{"formula": "C10H12S3", "sg": "C2/m", "xc": "r²SCAN+rVV10", "formation energy [eV atom⁻¹]": -0.1}
{"formula": "ThNa2As2", "sg": "P-3m1, No. 164", "xc": "r²SCAN+rVV10", "minimum Na–As interatomic distance [Å]": 2.89, "minimum Th–As interatomic distance [Å]": 3.02}
{"formula": "BeNa2Br4", "sg": "Pnma, No. 62", "xc": "DFT-HSE06", "calculated electronic band gap [eV]": 5.9}
{"formula": "h-BN", "sg": "P63/mmc", "case": "N vacancy", "xc": "r²SCAN+rVV10 with HSE06 band edges", "remark": "The perfect crystal gains by a distortion that a defect or a carrier set off in another calculation, so it is probably unstable at 0 K, and these numbers are for the undistorted form", "PL FWHM (300 K, hole capture, initial charge 0) [eV]": 0.58}
{"formula": "Pd3Cs2S4", "sg": "Fmmm, No. 69", "xc": "r²SCAN+rVV10", "remark": "without LO-TO splitting", "highest optical phonon frequency at Γ [1/cm]": 358}
{"formula": "C2H3ClCuN", "sg": "Pnma, No. 62", "xc": "DFT-HSE06", "optical dielectric constant": 2.96, "optical index n": 1.72, "n_max − n_min": 0.247, "reflectance R (hν < E_g)": 0.070, "electronic polarizability volume [Å³ per formula unit]": 9.08}
{"formula": "AgB4O6F", "sg": "C2", "case": "(001) surface, ending in F over B, from the bulk band edges", "xc": "DFT-r2SCAN", "E_vac − E_CBM [eV]": 3.6}
{"formula": "CuPd9Ti2", "sg": "P4/mmm, No. 123", "xc": "DFT-r2SCAN", "Ti 3d PDOS at E_F (states/eV/Ti atom)": 0.45, "Pd 4d PDOS at E_F (states/eV/Pd atom)": 0.52, "Cu 3d PDOS at E_F (states/eV/Cu atom)": 0.25}
{"formula": "Be2Cd3STe4", "sg": "Cm, No. 8", "case": "shear strain of +3% between the [010] and [100] directions", "xc": "DFT-PBEsol", "average electron effective mass [mₑ]": 0.14}
{"formula": "Co5Y2B4", "sg": "Fmmm, No. 69", "xc": "r²SCAN+DMFT at 600 K with a fixed double counting", "light transmittance τ_v (metal film, thickness 10 nm, DMFT) [%]": 31, "energy gap of the paramagnetic phase in the DMFT optical-response calculation [eV]": 0.0, "conductivity spectral weight from 0 to 0.5 eV in DMFT, normalised to its band-theory value [%]": 103, "absorption coefficient at a wavelength of 5000 nm from dynamical mean-field theory [per μm]": 20.6, "DMFT-calculated reflectivity R at λ = 5000 nm [%]": 78, "flat-surface solar absorptivity calculated by DMFT [%]": 44.7}
{"formula": "InSn2Br5", "sg": "I4/mcm", "xc": "r²SCAN+rVV10", "electron DOS mass m_de [mₑ]": 1.2, "effective density of states in the conduction band at 300 K [per cm³]": 3.1e+19, "splitting between the lowest and second-lowest conduction bands [eV]": 0.43, "m_h* [mₑ]": 1.1, "hole DOS mass m_dh [mₑ]": 4.2, "hole effective density of states (Nv) at 300 K [per cm³]": 2.1e+20}
{"formula": "cadmium sulfite", "sg": "R-3, No. 148", "xc": "DFT-r2SCAN", "band gap pressure coefficient [meV/GPa]": 72.7, "calculated volume deformation potential of the band gap a_V [eV]": -4.22, "calculated volume deformation potential of the minimum direct band gap [eV]": -4.98, "hydrostatic bulk modulus [GPa]": 58.0}
{"formula": "HgIn2LaSi", "sg": "I4mm, No. 107", "xc": "PET-OMat-S (machine-learned potential)", "formation energy [eV atom⁻¹]": -0.2}
{"formula": "Ga(010) on Al2O3(01−12) (corundum structure)", "xc": "r²SCAN+rVV10 with HSE06 band edges", "n-SBH [eV]": 3.78}
{"formula": "Au3Y", "sg": "Pmmn, No. 59", "xc": "DFT-r2SCAN", "theoretical density [g/cm3]": 14.23, "decomposition energy (negative if stable) [meV per atom]": -27, "cohesion energy [eV atom⁻¹]": 4.36, "DOS at E_F [per eV per atom]": 0.32}
{"formula": "NaTl3(SeO3)2", "sg": "P-3m1", "xc": "DFT-HSE06", "calculated electronic band gap [eV]": 4.0}